DFT results

compound & space group & method & result \\
\hline
Ca2YZn4Ge4 & Immm & r²SCAN & unscreened plasma frequency 3.55 eV; rms band velocity at the Fermi level 5.52 ×10⁵ m/s; ρ·λ 23.0 ×10⁻¹⁶ Ω m²; minimum plasma frequency 2.19 eV; highest plasma frequency ωp in any direction 4.09 eV; ρλ product along the best axis 16.9 ×10⁻¹⁶ Ω m² \\
YFe & Pnma & r²SCAN & unscreened plasma frequency 1.68 eV; rms band velocity at the Fermi level 1.78 ×10⁵ m/s; ρ·λ 33.9 ×10⁻¹⁶ Ω m²; minimum plasma frequency 1.02 eV; highest plasma frequency ωp in any direction 2.40 eV; ρλ product along the best axis 17.6 ×10⁻¹⁶ Ω m² \\
SrCeI4 & C2/c & r2SCAN+U & unscreened plasma frequency 0.45 eV; rms band velocity at the Fermi level 0.78 ×10⁵ m/s; ρ·λ 271 ×10⁻¹⁶ Ω m²; minimum plasma frequency 0.03 eV; highest plasma frequency ωp in any direction 0.78 eV; ρλ product along the best axis 91.6 ×10⁻¹⁶ Ω m² \\
LaAuAl4Ge2 & R-3m & r²SCAN & unscreened plasma frequency 3.53 eV; rms band velocity at the Fermi level 6.97 ×10⁵ m/s; ρ·λ 28.3 ×10⁻¹⁶ Ω m²; minimum plasma frequency 1.91 eV; highest plasma frequency ωp in any direction 4.10 eV; ρλ product along the best axis 21.1 ×10⁻¹⁶ Ω m² \\
Mg3Ag2Ga9 & Immm & r²SCAN & unscreened plasma frequency 5.03 eV; rms band velocity at the Fermi level 7.77 ×10⁵ m/s; ρ·λ 16.4 ×10⁻¹⁶ Ω m²; minimum plasma frequency 4.46 eV; highest plasma frequency ωp in any direction 5.90 eV; ρλ product along the best axis 12.5 ×10⁻¹⁶ Ω m² \\
TiNbVSn & F-43m & r²SCAN & unscreened plasma frequency 0.52 eV; rms band velocity at the Fermi level 2.07 ×10⁵ m/s; ρ·λ 419 ×10⁻¹⁶ Ω m²; degree of spin polarization of the current 68 % \\
ScPdCu & Cmcm & r²SCAN & unscreened plasma frequency 4.56 eV; rms band velocity at the Fermi level 4.52 ×10⁵ m/s; ρ·λ 12.2 ×10⁻¹⁶ Ω m²; minimum plasma frequency 4.07 eV; highest plasma frequency ωp in any direction 5.15 eV; ρλ product along the best axis 11.0 ×10⁻¹⁶ Ω m² \\
Sr2Ag3Ga & Pmm2 & r²SCAN & unscreened plasma frequency 4.20 eV; rms band velocity at the Fermi level 4.95 ×10⁵ m/s; ρ·λ 16.1 ×10⁻¹⁶ Ω m²; minimum plasma frequency 3.93 eV; highest plasma frequency ωp in any direction 4.66 eV; ρλ product along the best axis 14.0 ×10⁻¹⁶ Ω m² \\
BaAu2In3 & C2/m & r²SCAN & unscreened plasma frequency 3.82 eV; rms band velocity at the Fermi level 6.30 ×10⁵ m/s; ρ·λ 22.4 ×10⁻¹⁶ Ω m²; minimum plasma frequency 2.59 eV; highest plasma frequency ωp in any direction 4.90 eV; ρλ product along the best axis 13.8 ×10⁻¹⁶ Ω m² \\
Zr3NiPt2ZnAl2 & Amm2 & r²SCAN & unscreened plasma frequency 3.38 eV; rms band velocity at the Fermi level 3.52 ×10⁵ m/s; ρ·λ 19.0 ×10⁻¹⁶ Ω m²; minimum plasma frequency 1.28 eV; highest plasma frequency ωp in any direction 5.43 eV; ρλ product along the best axis 8.13 ×10⁻¹⁶ Ω m² \\
Ti3CP & Cmcm & r²SCAN & unscreened plasma frequency 3.12 eV; rms band velocity at the Fermi level 3.23 ×10⁵ m/s; ρ·λ 17.5 ×10⁻¹⁶ Ω m²; minimum plasma frequency 2.38 eV; highest plasma frequency ωp in any direction 3.97 eV; ρλ product along the best axis 11.0 ×10⁻¹⁶ Ω m² \\
CaScRh2 & P4/mmm & r²SCAN & unscreened plasma frequency 5.82 eV; rms band velocity at the Fermi level 8.33 ×10⁵ m/s; ρ·λ 12.5 ×10⁻¹⁶ Ω m²; minimum plasma frequency 5.57 eV; highest plasma frequency ωp in any direction 5.95 eV; ρλ product along the best axis 11.8 ×10⁻¹⁶ Ω m² \\